Computed values

[r²SCAN+rVV10] NbSnPtSe6 (R3, no. 146): unit cell volume (hexagonal axes) = 660.9 Å³, number of atoms in the cell = 27
[GGA-PBEsol] BaTiO3 (barium titanate) (P21/m, no. 11): unit cell volume = 174.6 Å³, number of atoms in the cell = 10
[r²SCAN] CuAlSn2 (Cmce, no. 64): unit cell volume = 2683 Å³, number of atoms in the cell = 128
[GGA-PBEsol] rock-salt YSb (Fm-3m): unit cell volume = 228.8 Å³, number of formula units Z = 4, volume per atom = 28.60 Å³
[PET-MAD (a learned potential that was trained on r²SCAN), at its own relaxed structure and not DFT's] α-tin selenide: unit cell volume (8 atoms) = 224.6 Å³, volume per atom = 28.08 Å³
[GGA-PBEsol] rhombohedral potassium niobate (R3m, no. 160): unit cell volume (hexagonal axes) = 192.7 Å³, number of formula units Z = 3
[GGA-PBE] Li3Cr5Te8 (R-3m): unit cell volume (hexagonal axes, 48 atoms) = 1126 Å³
[PBE+D3(BJ)] In4SeS3 (P-6m2, no. 187): unit cell volume = 430.0 Å³, number of atoms in the cell = 16
[SOGGA] Sr4Cd5La (P4/mmm, no. 123): unit cell volume (10 atoms) = 305.7 Å³
[GGA-PBEsol] Cd4S2TeSe (I-42m, no. 121): unit cell volume (16 atoms) = 445.0 Å³
[r²SCAN0] Ba2SrCl6 (Immm, no. 71): unit cell volume = 562.9 Å³, number of formula units Z = 2, volume per atom = 31.27 Å³
[r²SCAN] Na2Cu3O6 (C2/m, no. 12): unit cell volume = 258.1 Å³, number of formula units Z = 2, volume per atom = 11.73 Å³
[PET-OMat-S (machine-learned potential)] CaCoNiSi2 (I-4m2): unit cell volume (Z = 2) = 151.4 Å³, volume per atom = 15.14 Å³
[SevenNet-0 (machine-learned potential)] TiNb2C2 (Immm, no. 71): unit cell volume (10 atoms) = 128.8 Å³
[r²SCAN+rVV10] Cu2ZnAs2 (P42/nmc, no. 137): unit cell volume (40 atoms) = 705.6 Å³, volume per atom = 17.64 Å³
[GGA-PBEsol] ZnMoO4 (zinc molybdate) (P21/c, no. 14) (remark: doubtful: the cell may not be fully relaxed): unit cell volume (24 atoms) = 624.6 Å³